1. GaMg8Te6Se3 [No. 1]: HSEsol formation energy -1.01 eV atom⁻¹
2. In2Pd2Sr [No. 12]: r2SCAN meta-GGA interband part of Im ε(ω) at a photon energy of 3 eV 5.8, interband part of Im ε(ω) at a photon energy of 5 eV 4.5